Task: estimate the r2SCAN + spin-orbit coupling result for conduction-band electrons in Ca₄NF₅ in Immm, #71.
Answer: Seebeck coefficient α for a doping density of 1e+18/cm³ at 600 K -509 uV/K, Seebeck coefficient α for a doping density of 1e+19/cm³ at 600 K -313 uV/K and Seebeck coefficient α for a doping density of 1e+20/cm³ at 600 K -136 uV/K

Q: What does HSE06 + spin-orbit coupling give for conduction-band electrons in TlClO₄ (thallium(I) perchlorate) in Pnma, #62?
A: The Seebeck coefficient α for a doping density of 1e+18/cm³ at 600 K is -657 uV/K, the Seebeck coefficient α for a doping density of 1e+19/cm³ at 600 K is -459 uV/K, the Seebeck coefficient α for a doping density of 1e+20/cm³ at 600 K is -268 uV/K and the Seebeck coefficient α for a doping density of 1e+21/cm³ at 600 K is -106 uV/K.

Task: estimate the r²SCAN result for Y₃Co₂Pt in P4/mmm, #123.
Answer: Fermi-level density of states g(E_F) in the presence of SOC 0.37 per eV per atom and SOC-corrected cohesive energy 4.94 eV atom⁻¹

Task: estimate the r2SCAN+rVV10 result for Fr5I2Cl3 in C2/m.
Answer: average QTAIM charge of Fr 0.85 e, average QTAIM charge of I -0.82 e and average QTAIM charge of Cl -0.86 e